Computed values

formula  space group  theory  R at λ = 450 nm [%]  R at λ = 550 nm [%]  R at λ = 633 nm [%]  R at λ = 650 nm [%]
hexagonal Y3Mg3PdAu2  P-62m, No. 189  r²SCAN  49  66  62  61
Ta3Mo4Cr  P4/mmm  r²SCAN  55  60  61  61
orthorhombic LaPd5In2  Immm, No. 71  r²SCAN  50  52  52  52
orthorhombic LaY2Te3  Immm, No. 71  r2SCAN+rVV10  12  21  38  41
NiCu2Ga8  C2/m  r²SCAN  73  76  77  78
cubic SrMg3  Fm-3m, No. 225  r²SCAN  72  69  67  66
orthorhombic Yb2PdGe6  Cmce, No. 64  r²SCAN  53  51  51  51
Sr3GaAlSi2  Imm2  r²SCAN  42  43  40  40
Y3ZnC  Pm-3m  r²SCAN  54  44  39  38
orthorhombic La3RhAg2  Cmmm, No. 65  r²SCAN  51  53  48  48
trigonal ScZr3C2S2  P3m1, No. 156  r²SCAN  40  37  39  41
tetragonal MgZrAs  P4/nmm, No. 129  r²SCAN  47  42  41  42